First-principles data

Formula	Symmetry	Case	Method	Substitution energy [eV]
purple plague (Al₂Au)	-	substitutional Mg impurity at the Al site, 1 in 32	PET-OMat-S (machine-learned potential)	0.02
Fe3Ge	Pm-3m	Cu substituting for Ge, 1 in 8	PBEsol	0.63